Simulation summary

C10H20I8S4 (P-1) was studied in r2SCAN+rVV10 shifted to the HSE06 gap, where its photon energy hν at the 1 per micron onset of direct absorption equals 2.87 eV, its computed E_onset − Eg equals 0.09 eV, its photon energy hν at the 10 per micron onset of direct absorption equals 3.21 eV, its direct optical absorption coefficient α at λ = 589 nm equals 0.00 per μm and its ideal PCE at 0.5 μm absorber thickness (direct transitions only) equals 5.8 %.
BaYON (Pca21) was studied in r2SCAN shifted to the HSE06 gap, where its photon energy hν at the 1 per micron onset of direct absorption equals 3.15 eV, its computed E_onset − Eg equals 0.35 eV, its photon energy hν at the 10 per micron onset of direct absorption equals 3.54 eV, its direct optical absorption coefficient α at λ = 589 nm equals 0.00 per μm and its ideal PCE at 0.5 μm absorber thickness (direct transitions only) equals 3.8 %.
Within r2SCAN+U shifted to the HSE06 gap, PbCo(SeO3)2 (Pna21) is found to have a photon energy hν at the 1 per micron onset of direct absorption of 4.33 eV, a computed E_onset − Eg of 0.30 eV, a photon energy hν at the 10 per micron onset of direct absorption of 5.01 eV, a direct optical absorption coefficient α at λ = 589 nm of 0.00 per μm and an ideal PCE at 0.5 μm absorber thickness (direct transitions only) of 0.0 %.
CsTlSbF5 (Cmcm) was studied in r2SCAN shifted to the HSE06 gap, where its photon energy hν at the 1 per micron onset of direct absorption equals 5.36 eV, its computed E_onset − Eg equals 0.01 eV, its photon energy hν at the 10 per micron onset of direct absorption equals 5.79 eV, its direct optical absorption coefficient α at λ = 589 nm equals 0.00 per μm and its ideal PCE at 0.5 μm absorber thickness (direct transitions only) equals 0.0 %.